Calculated properties

BaBi5 (Immm) by r2SCAN+rVV10 -> unit-cell volume (12 atoms) 411.7 Å³
TlAgTe (Pnma) by r2SCAN+rVV10 -> conventional cell volume (Z = 4) 332.3 Å³
PdCu2Si (I-4m2) by DFT (r2SCAN) -> unit cell volume 100.2 Å³, number of atoms in the cell 8
NaAuH2S2 (Pm) by DFT (PBEsol) -> conventional cell volume (Z = 1) 100.1 Å³
TiAl5TaCr2 (Cm) by DFT (PBEsol) -> cell volume 261.7 Å³, number of formula units Z 2
Ni3CdInS2 (R-3m) by DFT (r2SCAN) -> unit cell volume (hexagonal axes, Z = 3) 338.3 Å³
Mn3NiIr4 (Pmmm) by DFT (r2SCAN) -> unit cell volume (8 atoms) 106.1 Å³
ceria (CeO2) by PET-OMat (a learned potential that was trained on PBE), at its own relaxed structure and not DFT's -> unit cell volume (12 atoms) 163.1 Å³, volume per atom 13.59 Å³